AM05 run on ZrGe2SiO8 [P3m1, no. 156] finished: cell volume = 269.4 Å³, number of formula units Z = 1
PET-OMat-S (machine-learned potential) run on C2Si3 [R-3m, no. 166] finished: cell volume (hexagonal axes, Z = 6) = 352.4 Å³
PBE+D3 run on hcp gold finished: cell volume (2 atoms) = 34.37 Å³
mBEEF run on AlB3N4 [P-4m2, no. 115] finished: cell volume (8 atoms) = 55.00 Å³, volume per atom = 6.875 Å³
r2SCAN meta-GGA run on La4Ta2O11 [P-1, no. 2] finished: cell volume = 493.8 Å³, number of atoms in the cell = 34
r2SCAN+rVV10 run on ZrTeS2 [P21/m, no. 11] finished: cell volume = 186.6 Å³, number of atoms in the cell = 8
PET-OMat-S (machine-learned potential) run on MgHgZn2Se4 [R3m, no. 160] finished: cell volume (hexagonal axes) = 628.0 Å³, number of formula units Z = 3
DFT (PBEsol) run on CaO [P42/mnm] finished: cell volume (8 atoms) = 143.9 Å³
TPSS run on vacancy-ordered double perovskite Rb2TeCl6 [Fm-3m] finished: cell volume = 1221 Å³, number of formula units Z = 4, volume per atom = 33.93 Å³
r2SCAN meta-GGA run on ordered Hf0.5Ti0.5B2 [P6/mmm, no. 191] finished: cell volume = 55.20 Å³, number of atoms in the cell = 6
r2SCAN meta-GGA run on Ti2CN [R-3m, no. 166] finished: cell volume (hexagonal axes, Z = 3) = 117.5 Å³
r2SCAN meta-GGA run on NaVO2 [P63/mmc, no. 194] finished: cell volume = 165.3 Å³, number of atoms in the cell = 16, volume per atom = 10.33 Å³
PET-OMat-S (machine-learned potential) run on AuGa2 [Fm-3m, no. 225] finished: cell volume (Z = 4) = 238.0 Å³
MACE-MPA-0 (machine-learned potential) run on Cu2TiO4 [Fd-3m] finished: cell volume = 601.0 Å³, number of atoms in the cell = 56
MACE-MPA-0 (machine-learned potential) run on CoNi2Cu [R3m, no. 160] finished: cell volume (hexagonal axes) = 133.9 Å³, number of atoms in the cell = 12, volume per atom = 11.16 Å³
DFT (PBE) run on Ni2In-type MnNiGe finished: cell volume (6 atoms) = 76.05 Å³
vdW-DF-cx run on Hf2Ti2GeSi [P4mm] finished: cell volume = 102.9 Å³, number of atoms in the cell = 6, volume per atom = 17.15 Å³
r2SCAN meta-GGA run on Pb3Se4 [Pbam] finished: cell volume = 428.1 Å³, number of atoms in the cell = 14, volume per atom = 30.58 Å³
PBE0 run on RbGeO6I [P312, no. 149] finished: cell volume (9 atoms) = 140.9 Å³, volume per atom = 15.65 Å³
r2SCAN meta-GGA run on FeZn [P4/mmm, no. 123] finished: cell volume (Z = 1) = 25.02 Å³
r2SCAN+rVV10 run on Cs2Ta2Te3S3 [C2, no. 5] finished: cell volume = 651.0 Å³, number of formula units Z = 2
DFT (PBEsol) run on UGeO4 [I41/amd, no. 141] finished: cell volume = 322.9 Å³, number of atoms in the cell = 24, volume per atom = 13.45 Å³
r2SCAN meta-GGA run on γ-silicon nitride finished: cell volume = 461.9 Å³, number of formula units Z = 8
r2SCAN meta-GGA run on Zr5Ge3 [P63/mcm, no. 193] finished: cell volume = 317.8 Å³, number of formula units Z = 2, volume per atom = 19.86 Å³